Computed values

Compound; Symmetry; Theory; Result
Hg4ZnS4Se; No. 160; Stillinger-Weber (force field); cell volume V (hexagonal axes, 30 atoms) 740.3 Å³
Sn3Pb2Si3; Amm2; r²SCAN; "cell volume V 486.6 Å³; number of formula units Z 2"
AgTi4SnC2; No. 187; r2SCAN+rVV10; cell volume V (8 atoms) 115.0 Å³
zabuyelite (Li2CO3); No. 15; PET-OMAD-S (machine-learned potential); "cell volume V (24 atoms) 233.5 Å³; volume per atom 9.731 Å³"
Ca6Bi2O; No. 225; PET-OMat-S (machine-learned potential); cell volume V (36 atoms) 1008 Å³
HfNiSi; No. 62; r²SCAN; "cell volume V 173.0 Å³; number of atoms in the cell 12"
β-SbO2; C2/c; PET-OMat-S+D3(BJ) (machine-learned potential); "cell volume V 308.7 Å³; number of atoms in the cell 24"
rock-salt EuTe; No. 225; PBEsol; cell volume V (Z = 4) 259.1 Å³
Ta7Fe17Al8; Fm-3m; r²SCAN; cell volume V (Z = 4) 1592 Å³
Sc(SeO3)Br; No. 62; r²SCAN; cell volume V (24 atoms) 409.0 Å³
Mg3Y4Ru2; No. 10; SevenNet-0 (machine-learned potential); cell volume V (Z = 1) 232.0 Å³
SrBr2; Pnma; PET-OMat-S (machine-learned potential); cell volume V (12 atoms) 436.6 Å³